compound, space group, theory, result
AuPb3, I-42m, r²SCAN, volume of the unit cell (Z = 8) 880.0 Å³
tetragonal ZrHf2Mo, "P4/mmm, No. 123", PET-OMat-S (machine-learned potential), volume of the unit cell 83.04 Å³; number of formula units Z 1
rhombohedral Ti5C2N3, "R-3m, No. 166", SCAN, volume of the unit cell (hexagonal axes) 292.2 Å³; number of formula units Z 3; volume per atom 9.739 Å³
tetragonal RhCu, "P4/nmm, No. 129", r²SCAN, volume of the unit cell 51.06 Å³; number of formula units Z 2; volume per atom 12.76 Å³
CuSn3O4, Pmm2, r2SCAN+D3(BJ), volume of the unit cell (8 atoms) 135.0 Å³
SnPbTe2, P4/mmm, optB88-vdW, volume of the unit cell (4 atoms) 141.6 Å³
trigonal CuNiAl, "P3m1, No. 156", PET-OMat-S (machine-learned potential), volume of the unit cell (Z = 2) 75.63 Å³; volume per atom 12.60 Å³
orthorhombic EuRhPd, "Imma, No. 74", r²SCAN, volume of the unit cell (12 atoms) 225.6 Å³